Calculated properties

## Y4RhZn2Al (R-3m)
DFT (r2SCAN) results
CIELAB lightness L*: 74
color coordinate a*: 4
color parameter b*: -2
C*$_{ab}$: 4

## LiTlIn$_{2}$I$_{4}$ (#10)
r²SCAN+rVV10 results
density-of-states mass of conduction electrons: 0.41 m0
N$_{c}$ at 300 K: 6.5e+18 per cm³
CB1–CB2 separation: 0.05 eV
effective hole mass: 0.29 m0
effective hole mass for density of states calculations: 0.28 m0
effective valence band density of states (300 K): 3.7e+18 per cm³